Formula; Symmetry; Functional; Result
monoclinic Na6Si3OS8; P2_1/c; PBE; "unit cell volume (Z = 4) 1645 Å³; volume per atom 22.85 Å³"
tetragonal B3N2P; I-4m2; PET-MAD-S 1.6 (machine-learned potential); "unit cell volume (12 atoms) 91.16 Å³; volume per atom 7.596 Å³"
cubic Ga8P7As; F-43m; PBE; "unit cell volume 1354 Å³; number of formula units Z 4"
tetragonal Y3Fe4B4H2; I4/mmm; r2SCAN; unit cell volume (Z = 2) 308.9 Å³
trigonal Ti8Zn2C3N3; P-3m1; r2SCAN; "unit cell volume 185.3 Å³; number of formula units Z 1"
tetragonal tungsten germanide (W3Ge2); P4/mmm; r2SCAN; "unit cell volume 1224 Å³; number of atoms in the cell 80; volume per atom 15.30 Å³"
VF3; Imma; r²SCAN+U+rVV10; "unit cell volume 207.4 Å³; number of formula units Z 4"
NaNO2; Imm2; LDA; "unit cell volume (8 atoms) 96.39 Å³; volume per atom 12.05 Å³"
LiCd7PdRh15O32; Cm; r2SCAN; "unit cell volume 1350 Å³; number of atoms in the cell 112"
cubic intermetallic SrAcIn2; Fm-3m; r2SCAN; "unit cell volume 546.1 Å³; number of formula units Z 4; volume per atom 34.13 Å³"
triclinic Bi3W2SbO12; P1; r²SCAN+rVV10; "unit cell volume 241.9 Å³; number of formula units Z 1"
In2GaAlTe4; C2; r²SCAN+rVV10; unit cell volume (16 atoms) 519.7 Å³
tetragonal strontium rhodium cadmium nitride (Sr2RhCdN); P4/mmm; r2SCAN; "unit cell volume 114.4 Å³; number of atoms in the cell 5; volume per atom 22.87 Å³"
CoGe2; I4/mmm; PBEsol; unit cell volume (6 atoms) 82.54 Å³
rhombohedral Cs4CdAsP; R3m; PET-OMat-S+D3(BJ) (machine-learned potential); unit cell volume (hexagonal axes, 21 atoms) 962.2 Å³
triclinic Li2VIO7; P-1; r²SCAN+U; unit cell volume (Z = 2) 247.9 Å³
cubic Fe; Fm-3m; CHGNet 0.3.0 (machine-learned potential); unit cell volume (4 atoms) 42.71 Å³
tetragonal AgSb2As; P4mm; r²SCAN+rVV10; "unit cell volume 95.44 Å³; number of formula units Z 1"
orthorhombic Cd4P2I3; Pbca; rev-vdW-DF2; unit cell volume (Z = 8) 2094 Å³
monoclinic lithium nickel platinum oxide (Li2Ni2PtO6); C2/m; r²SCAN+U; unit cell volume (Z = 2) 216.7 Å³
SrLaMo; Pbcm; r2SCAN; "unit cell volume 2691 Å³; number of formula units Z 24"
Sc4AsTe3; I4/mmm; r2SCAN; "unit cell volume 390.6 Å³; number of atoms in the cell 16"
2H-WTe2; -; rVV10; "unit cell volume 159.7 Å³; number of formula units Z 2"
tetragonal La2Sc2Si2N; I4/mmm; r2SCAN; "unit cell volume 307.0 Å³; number of formula units Z 2; volume per atom 21.93 Å³"